First-principles data

Compound  Space group  Method  Result  measured
Sc6BiSb3As2  C2/m  DFT (r2SCAN)  ΔE$_{hull}$ 32 meV atom⁻¹; cohesion energy 4.52 eV per atom; N(E$_F$) 0.16 per eV per atom; bare electronic specific heat coefficient γ 4.4 mJ/(mol K²); mass density 5.73 g/cm³; formation energy with SOC -1.202 eV per atom  -
GdCu$_6$  Pnma  DFT (r2SCAN)  ΔE$_{hull}$ 15 meV atom⁻¹; cohesion energy 4.04 eV per atom; N(E$_F$) 0.39 per eV per atom; bare electronic specific heat coefficient γ 6.37 mJ/(mol K²); mass density 9.06 g/cm³  -
Mo$_5$Ge$_3$  I4/mcm  DFT (r2SCAN)  ΔE$_{hull}$ 47 meV atom⁻¹; cohesion energy 5.08 eV per atom; N(E$_F$) 0.53 per eV per atom; bare electronic specific heat coefficient γ 10.00 mJ/(mol K²); mass density 9.64 g/cm³  -
Nb3Co8Al  P3m1  DFT (r2SCAN)  ΔE$_{hull}$ 81 meV atom⁻¹; cohesion energy 5.17 eV per atom; N(E$_F$) 1.09 per eV per atom; bare electronic specific heat coefficient γ 30.8 mJ/(mol K²); mass density 8.42 g/cm³  -
Nb$_2$CoSi$_2$  Immm  DFT (r2SCAN)  ΔE$_{hull}$ 0.0 meV atom⁻¹; cohesion energy 6.07 eV per atom; N(E$_F$) 0.56 per eV per atom; bare electronic specific heat coefficient γ 6.65 mJ/(mol K²); mass density 7.12 g/cm³  -
Rb$_2$Pu$_3$IrO$_{12}$  C2  DFT (r2SCAN)  ΔE$_{hull}$ 116 meV atom⁻¹; cohesion energy 5.16 eV per atom; N(E$_F$) 0.16 per eV per atom; bare electronic specific heat coefficient γ 6.8 mJ/(mol K²); mass density 6.82 g/cm³; formation energy with SOC -2.337 eV per atom  -
Sr2Rh3ZnGa4  P-4m2  DFT (r2SCAN)  ΔE$_{hull}$ 82 meV atom⁻¹; cohesion energy 3.88 eV per atom; N(E$_F$) 0.51 per eV per atom; bare electronic specific heat coefficient γ 11.9 mJ/(mol K²); mass density 7.14 g/cm³  -
NiRuZnSn  F$\bar{4}$3m  DFT (r2SCAN)  ΔE$_{hull}$ 87 meV atom⁻¹; cohesion energy 4.02 eV per atom; N(E$_F$) 0.46 per eV per atom; bare electronic specific heat coefficient γ 4.32 mJ/(mol K²); mass density 10.02 g/cm³; formation energy with SOC -0.101 eV per atom  -
Sc$_8$Ru$_2$In  Imm2  DFT (r2SCAN)  ΔE$_{hull}$ 49 meV atom⁻¹; cohesion energy 4.66 eV per atom; N(E$_F$) 0.71 per eV per atom; bare electronic specific heat coefficient γ 18.5 mJ/(mol K²); mass density 4.78 g/cm³  -
Er2CuGe6  Amm2  DFT (r2SCAN)  ΔE$_{hull}$ 69 meV atom⁻¹; N(E$_F$) 0.21 per eV per atom; bare electronic specific heat coefficient γ 4.41 mJ/(mol K²); mass density 8.09 g/cm³  -
ZrMn$_2$SiC  Cmcm  DFT (r2SCAN)  ΔE$_{hull}$ 124 meV atom⁻¹; cohesion energy 5.37 eV per atom; N(E$_F$) 0.51 per eV per atom; bare electronic specific heat coefficient γ 6.00 mJ/(mol K²); mass density 6.25 g/cm³  -
Mg$_2$Ir$_3$Sn  R$\bar{3}$m  DFT (r2SCAN)  ΔE$_{hull}$ 235 meV atom⁻¹; cohesion energy 4.87 eV per atom; N(E$_F$) 0.61 per eV per atom; bare electronic specific heat coefficient γ 8.64 mJ/(mol K²); mass density 11.73 g/cm³; formation energy with SOC -0.197 eV per atom  -
Y$_2$Pd$_9$Cu  P4/mmm  DFT (r2SCAN)  ΔE$_{hull}$ 32 meV atom⁻¹; cohesion energy 4.67 eV per atom; N(E$_F$) 0.90 per eV per atom; bare electronic specific heat coefficient γ 25.6 mJ/(mol K²); mass density 10.23 g/cm³  -
LaSnH  Cmcm  DFT (r2SCAN)  ΔE$_{hull}$ 0.0 meV atom⁻¹; cohesion energy 4.01 eV per atom; N(E$_F$) 0.23 per eV per atom; bare electronic specific heat coefficient γ 1.62 mJ/(mol K²); mass density 6.73 g/cm³; formation energy with SOC -0.832 eV per atom  -
Y$_{10}$Ge$_3$Te$_3$  P$\bar{6}$2m  DFT (r2SCAN)  ΔE$_{hull}$ 78 meV atom⁻¹; cohesion energy 4.73 eV per atom; N(E$_F$) 0.54 per eV per atom; bare electronic specific heat coefficient γ 20.3 mJ/(mol K²); mass density 5.92 g/cm³; formation energy with SOC -0.999 eV per atom  -
MgCoSn  Pnma  DFT (r2SCAN)  ΔE$_{hull}$ 87 meV atom⁻¹; cohesion energy 3.28 eV per atom; N(E$_F$) 0.28 per eV per atom; bare electronic specific heat coefficient γ 2.01 mJ/(mol K²); mass density 6.00 g/cm³; formation energy with SOC -0.044 eV per atom  -
CsU$_2$O$_6$  P$\bar{1}$  r2SCAN+U  ΔE$_{hull}$ 0.0 meV atom⁻¹; N(E$_F$) 0.16 per eV per atom; bare electronic specific heat coefficient γ 3.33 mJ/(mol K²); mass density 7.02 g/cm³  CsU2O6 (α, rhombohedral): density 7.107 g/cm³ (single crystal, calculated from X-ray cell, X-ray diffraction)
HoCuGe  P6$_3$/mmc  DFT (r2SCAN)  ΔE$_{hull}$ 0.0 meV atom⁻¹; N(E$_F$) 0.27 per eV per atom; bare electronic specific heat coefficient γ 1.89 mJ/(mol K²); mass density 8.92 g/cm³  -
SrLa$_2$Mg  P4mm  DFT (r2SCAN)  ΔE$_{hull}$ 72 meV atom⁻¹; cohesion energy 2.84 eV per atom; N(E$_F$) 1.04 per eV per atom; bare electronic specific heat coefficient γ 9.84 mJ/(mol K²); mass density 4.22 g/cm³  -
Hf$_2$MoRu  P4/mmm  DFT (r2SCAN)  ΔE$_{hull}$ 86 meV atom⁻¹; cohesion energy 6.57 eV per atom; N(E$_F$) 0.73 per eV per atom; bare electronic specific heat coefficient γ 6.88 mJ/(mol K²); mass density 13.16 g/cm³; formation energy with SOC -0.416 eV per atom  -
FrHg  Cmcm  DFT (r2SCAN)  ΔE$_{hull}$ 0.0 meV atom⁻¹; N(E$_F$) 0.61 per eV per atom; bare electronic specific heat coefficient γ 2.86 mJ/(mol K²); mass density 6.84 g/cm³; formation energy with SOC -0.254 eV per atom  -
Ag$_3$CoBr$_2$Cl$_6$  P$\bar{1}$  r2SCAN+U  ΔE$_{hull}$ 51 meV atom⁻¹; N(E$_F$) 0.36 per eV per atom; bare electronic specific heat coefficient γ 10.1 mJ/(mol K²); mass density 4.23 g/cm³  -
MnTiTe$_4$  P$\bar{3}$m1  r2SCAN+rVV10  ΔE$_{hull}$ 13 meV atom⁻¹; cohesion energy 3.67 eV per atom; N(E$_F$) 0.52 per eV per atom; bare electronic specific heat coefficient γ 7.38 mJ/(mol K²); mass density 6.26 g/cm³; formation energy with SOC -0.607 eV per atom  -
Sc$_5$Ni$_4$Si$_6$  Immm  DFT (r2SCAN)  ΔE$_{hull}$ 5 meV atom⁻¹; cohesion energy 5.33 eV per atom; N(E$_F$) 0.27 per eV per atom; bare electronic specific heat coefficient γ 9.6 mJ/(mol K²); mass density 4.57 g/cm³  -
CaZn$_4$Ge$_2$  P2/m  DFT (r2SCAN)  ΔE$_{hull}$ 58 meV atom⁻¹; cohesion energy 2.49 eV per atom; N(E$_F$) 0.20 per eV per atom; bare electronic specific heat coefficient γ 3.29 mJ/(mol K²); mass density 5.99 g/cm³  -
Y8GeSb4Se3  R-3m  r2SCAN+rVV10  ΔE$_{hull}$ 23 meV atom⁻¹; cohesion energy 5.27 eV per atom; N(E$_F$) 0.24 per eV per atom; bare electronic specific heat coefficient γ 8.8 mJ/(mol K²); mass density 5.83 g/cm³; formation energy with SOC -1.639 eV per atom  -
Zr$_2$CoGe  Pmn2$_1$  DFT (r2SCAN)  ΔE$_{hull}$ 76 meV atom⁻¹; cohesion energy 5.57 eV per atom; N(E$_F$) 0.86 per eV per atom; bare electronic specific heat coefficient γ 8.12 mJ/(mol K²); mass density 7.29 g/cm³  -
Pt$_2$Au  I4/mmm  DFT (r2SCAN)  ΔE$_{hull}$ 51 meV atom⁻¹; cohesion energy 4.88 eV per atom; N(E$_F$) 1.19 per eV per atom; bare electronic specific heat coefficient γ 8.43 mJ/(mol K²); mass density 20.32 g/cm³; formation energy with SOC 0.038 eV per atom  -
CeMoN$_3$  Pnma  DFT (r2SCAN)  ΔE$_{hull}$ 0.0 meV atom⁻¹; cohesion energy 5.90 eV per atom; N(E$_F$) 0.51 per eV per atom; bare electronic specific heat coefficient γ 5.95 mJ/(mol K²); mass density 7.65 g/cm³  -
Mn$_2$Pd$_4$GaSn  R$\bar{3}$m  DFT (r2SCAN)  ΔE$_{hull}$ 9 meV atom⁻¹; cohesion energy 4.18 eV per atom; N(E$_F$) 0.34 per eV per atom; bare electronic specific heat coefficient γ 6.48 mJ/(mol K²); mass density 9.70 g/cm³; formation energy with SOC -0.551 eV per atom  -
MnPt$_2$Au  P4/mmm  DFT (r2SCAN)  ΔE$_{hull}$ 38 meV atom⁻¹; cohesion energy 4.91 eV per atom; N(E$_F$) 0.40 per eV per atom; bare electronic specific heat coefficient γ 3.76 mJ/(mol K²); mass density 17.13 g/cm³; formation energy with SOC -0.403 eV per atom  -
CsBeMnSe$_3$  Cmcm  r2SCAN+rVV10  ΔE$_{hull}$ 35 meV atom⁻¹; cohesion energy 3.74 eV per atom; N(E$_F$) 0.36 per eV per atom; bare electronic specific heat coefficient γ 5.10 mJ/(mol K²); mass density 4.81 g/cm³  -